Computed values

compound, space group, system, theory, result, lab value
C4H8MnN2O6, "C2/c, no. 15", -, r2SCAN+U+rVV10, phonon contribution to the entropy (T = 50 K) 34 J/(mol K); phonon contribution to the entropy (T = 100 K) 101 J/(mol K); phonon contribution to the entropy (T = 200 K) 220 J/(mol K); phonon contribution to the entropy (T = 298 K) 309 J/(mol K); phonon contribution to the entropy (T = 600 K) 512 J/(mol K); phonon contribution to the entropy (T = 1000 K) 710 J/(mol K), -
Y8Sn3BiTe4, R-3m, -, r2SCAN+rVV10, convex hull distance ΔE_hull 2 meV atom⁻¹; cohesive energy 4.93 eV atom⁻¹; density of states at the Fermi level 0.18 per eV per atom; γ_bare 7.0 mJ/(mol K²); density ρ 6.19 g cm⁻³; formation energy with SOC -1.322 eV atom⁻¹, -
C40 niobium disilicide (NbSi2), "P6222, no. 180", -, "r2SCAN, quasi-harmonic to first order, at constant pressure, with the electrons' part, if any", heat capacity at constant pressure at 300 K (r2SCAN) 66.0 J/(mol K), heat capacity 64.6 J/(mol K) (298.15 K)
Nb2V, "I4/mmm, no. 139", -, r²SCAN, convex hull distance ΔE_hull 66 meV atom⁻¹; cohesive energy 5.81 eV atom⁻¹; density of states at the Fermi level 1.10 per eV per atom; γ_bare 7.74 mJ/(mol K²); density ρ 7.83 g cm⁻³, -
Y3RuB7, "Cmcm, no. 63", -, r²SCAN, convex hull distance ΔE_hull 0.0 meV atom⁻¹; cohesive energy 6.33 eV atom⁻¹; density of states at the Fermi level 0.22 per eV per atom; γ_bare 5.7 mJ/(mol K²); density ρ 5.70 g cm⁻³, -
La5Fe2Au, "I4/mcm, no. 140", -, r²SCAN, convex hull distance ΔE_hull 121 meV atom⁻¹; cohesive energy 4.17 eV atom⁻¹; density of states at the Fermi level 0.96 per eV per atom; γ_bare 18.08 mJ/(mol K²); density ρ 7.42 g cm⁻³; formation energy with SOC -0.127 eV atom⁻¹, -
Sr2SiTe2Se2, "P21/m, no. 11", -, r2SCAN+rVV10, phonon contribution to the entropy (T = 50 K) 55.3 J/(mol K); phonon contribution to the entropy (T = 100 K) 129.5 J/(mol K); phonon contribution to the entropy (T = 200 K) 228.9 J/(mol K); phonon contribution to the entropy (T = 298 K) 293.3 J/(mol K); phonon contribution to the entropy (T = 600 K) 411.6 J/(mol K); phonon contribution to the entropy (T = 1000 K) 499.8 J/(mol K), -
LuVGe, "I4/mmm, no. 139", "double counting: fixed, bands: r2scan, kelvin: 600", r2SCAN+DMFT at 600 K with a fixed double counting, "percentage of magnetic-ion-derived states at the poorer edge of the DMFT gap Eg, reported as 0 if Eg is zero or set by a wide band 0.00 %; electronic heat capacity coefficient by DMFT 12.9 mJ/(mol K²)", -
TaPd9Zn2, "P4/mmm, no. 123", -, r²SCAN, convex hull distance ΔE_hull 36 meV atom⁻¹; cohesive energy 4.40 eV atom⁻¹; density of states at the Fermi level 0.66 per eV per atom; γ_bare 18.8 mJ/(mol K²); density ρ 11.88 g cm⁻³; formation energy with SOC -0.416 eV atom⁻¹, -
HfTiTaSn, "P4mm, no. 99", -, PBEsol+DMFT, electronic specific heat coefficient 6.536 mJ/(mol K²), -
FeRh4AgGa2, P4/mmm, -, r²SCAN, convex hull distance ΔE_hull 65 meV atom⁻¹; cohesive energy 4.76 eV atom⁻¹; density of states at the Fermi level 0.34 per eV per atom; γ_bare 6.48 mJ/(mol K²); density ρ 10.62 g cm⁻³, -
Ti2W2C3, "C2/m, no. 12", -, PBEsol+DMFT, electronic specific heat coefficient 5.558 mJ/(mol K²), -